When cubic Cs₃TeO₄H in P-43m is calculated with GGA-PBEsol, the C44 is 10.65 GPa, the VRH Poisson's ratio is 0.288, the longitudinal wave velocity of the polycrystalline aggregate is 2.782 km s⁻¹, the isotropic aggregate VS is 1.518 km s⁻¹ and the ΘD (elastic) is 169.4 K.
When rhombohedral BiInLu₂O₆ in R3 is calculated with MACE-MPA-0+D3(BJ) (machine-learned potential), the C44 is 62.09 GPa, the VRH Poisson's ratio is 0.326, the longitudinal wave velocity of the polycrystalline aggregate is 4.981 km s⁻¹, the isotropic aggregate VS is 2.529 km s⁻¹ and the ΘD (elastic) is 349.5 K.